Pb2HfSnO6 (I4/m) | DFT (PBE) | cell volume V (20 atoms) 280.8 Å³ | volume per atom 14.04 Å³
Mn4Ni15Si (P4/mmm) | r2SCAN meta-GGA | cell volume V (Z = 1) 220.4 Å³
Ge3C2 (Imm2) | DFT-LDA | unit cell volume (Z = 4) 275.0 Å³ | volume per atom 13.75 Å³
Zr3TiTe8 (P2/m) | optB88-vdW | volume of the unit cell 360.2 Å³ | number of atoms in the cell 12
Ga8As7N (P3m1) | PET-OMat-S (machine-learned potential) | volume of the unit cell 351.0 Å³ | number of formula units Z 1
Cd4SnSiO8 (F-43m) | SevenNet-0+D3(BJ) (machine-learned potential) | cell volume V 731.5 Å³ | number of atoms in the cell 56 | volume per atom 13.06 Å³
SrGa2In2 (Imm2) | SevenNet-l3i5 (machine-learned potential) | unit cell volume 258.8 Å³ | number of atoms in the cell 10
KBeBi (P63/mmc) | r²SCAN+rVV10 | unit cell volume (6 atoms) 173.9 Å³
LiVSi2O6 (Pbcn) | r²SCAN+U | unit-cell volume (Z = 4) 415.6 Å³ | volume per atom 10.39 Å³
RuFeNi4 (Pmmm) | MACE-MPA-0 (machine-learned potential) | unit cell volume 70.17 Å³ | number of formula units Z 1
Pt2CuAl (P4/mmm) | HSE06 hybrid DFT | unit-cell volume 55.07 Å³ | number of atoms in the cell 4 | volume per atom 13.77 Å³
W4Mo4Cr (Fmmm) | r2SCAN meta-GGA | unit cell volume (36 atoms) 552.7 Å³
La2Pt3HgSn4 (P-4m2) | r2SCAN meta-GGA | unit cell volume (Z = 1) 235.1 Å³
Ti3Ru2Cu (P4/mmm) | PET-OMAD-S (machine-learned potential) | unit cell volume 84.64 Å³ | number of atoms in the cell 6
Cs2Tl (Fm-3m) | DFT (PBE) | volume of the unit cell 885.7 Å³ | number of formula units Z 4 | volume per atom 73.81 Å³
CsCl-type RhAl | AM05 | unit cell volume 26.19 Å³ | number of atoms in the cell 2 | volume per atom 13.09 Å³
Zr3TiSe8 (Immm) | PET-OMat-S (machine-learned potential) | conventional cell volume (48 atoms) 1250 Å³
Zn2N (R-3m) | DFT-LDA | cell volume (hexagonal axes) 100.7 Å³ | number of formula units Z 3 | volume per atom 11.19 Å³
Rb3CuO3 (P6_3/m) | r2SCAN meta-GGA | unit cell volume 317.1 Å³ | number of atoms in the cell 14
Co2Pt5Ru3Si5 (R3m) | r2SCAN meta-GGA | unit cell volume (hexagonal axes) 691.3 Å³ | number of atoms in the cell 45
CaNi4S4O4 (C2/m) | DFT (PBEsol) | cell volume 342.7 Å³ | number of formula units Z 2 | volume per atom 13.18 Å³
MgZn2Se2Te (Cmc21) | r2SCAN meta-GGA | volume of the conventional unit cell (24 atoms) 620.7 Å³
KO3I (P2_1/m) | vdW-DF2 | conventional cell volume 206.9 Å³ | number of atoms in the cell 10
Mg2TiSn3O10 (Cm) | rigid-ion Morse (force field) | cell volume (32 atoms) 404.5 Å³
MgGeN2 (P3m1) | DFT (PBE) | unit cell volume (4 atoms) 49.31 Å³
MoSe2 (R-3m) | r²SCAN+rVV10 | unit cell volume (hexagonal axes, 18 atoms) 366.2 Å³
Ni4SiGe3 (Pm) | DFT (PBEsol) | unit cell volume 102.4 Å³ | number of formula units Z 1
Ca4Y2Mn3Al9 (P-3m1) | r2SCAN meta-GGA | unit cell volume 370.8 Å³ | number of formula units Z 1
Ca2ZnSn (P4/mmm) | DFT-LDA | cell volume V (4 atoms) 97.15 Å³
Pb2Sn3HgTe6 (C2/m) | PET-MAD-S 1.6 (machine-learned potential) | unit cell volume 787.7 Å³ | number of atoms in the cell 24
CoIr6Zn (C2/m) | r2SCAN meta-GGA | unit cell volume 220.0 Å³ | number of atoms in the cell 16
BiGeTe3 (R-3) | r²SCAN+rVV10 | conventional cell volume (hexagonal axes) 1018 Å³ | number of formula units Z 6 | volume per atom 33.92 Å³